crystal; space group; theory; density ρ [g/cm^3]; decomposition energy ΔEd (compound minus competing phases) [meV/atom]; E_coh [eV/atom]; DOS(EF) [per eV per atom]
SrSn2; P63mc; DFT-r2SCAN; 5.31; -45; 3.38; 0.07